{"compound": "CaRh3B2", "space_group": "P6/mmm", "system": "(0001) surface, ending in half a plane of Rh over CaB2", "method": "DFT (r2SCAN)", "E_surf [J/m2]": 2.2}